DFT results

Calculations on TaV$_3$O$_6$ (tantalum vanadium oxide) (R3) (double counting: following, bands: r2scan, kelvin: 600, wavelength: 633) with r2SCAN+DMFT at 600 K with no U on the anions, paramagnetic, at long wavelengths (remark: with a gap that is probably too wide) yield a n(ω→0) from DMFT of 2.58.